Simulation summary

1. delafossite silver aluminate (R-3m, No. 166): r²SCAN conduction band edge slope dE_c/dT at 300 K with fixed lattice parameters -0.23 meV/K, CBM ZPR (fixed lattice) -109 meV, CBM renormalization at 300 K without thermal expansion -154 meV
2. tetragonal TiZr3Ba4O12 (I4mm, No. 107): r²SCAN VBM shift per unit temperature at 300 K excluding lattice expansion 0.21 meV/K, VBM ZPR (fixed lattice) 267 meV, VBM renormalization at 300 K without thermal expansion 284 meV